Calculations on AgInSnTe₄ (silver indium tin telluride) [I4̄, tetragonal] with r2SCAN+SOC yield a valence split off energy of 0.70 eV, a valence spin splitting of 0.00 meV, a valence spin splitting coefficient α of 0.34 eV Å, a conduction spin splitting of 0.00 meV and a conduction spin splitting coefficient α of 0.34 eV Å.